First-principles data

Crystal  Symmetry  Theory  Arithmetic mean of the phonon frequencies [cm⁻¹]  Debye temperature from the first moment of the phonon density of states [K]  Width of the largest phonon bandgap [cm⁻¹]  Phonon zero-point energy EZP [meV atom⁻¹]  cV(298 K) [kJ/(kg K)]
monoclinic CrReO4  C2/m  r²SCAN+U  419  804  43  77.9  0.351